formula	symmetry	theory	remark	result
Ti4Ni4Ge7	I4/mmm	PBEsol+DMFT at 600 K with a fixed double counting	-	relative DMFT spectral weight of the magnetic ions at the poorer gap edge (taken as 0 for no gap or a gap set by a wide band) 0.00 %; electronic heat capacity coefficient by DMFT 26.7 mJ/(mol K²)
amorphous Si56Mg36Al8 oxide	-	r²SCAN+rVV10	a learned potential made the glass	phonon contribution to the entropy at 300 K 1.78 k_B per atom; zero-point energy per atom 94.3 meV/atom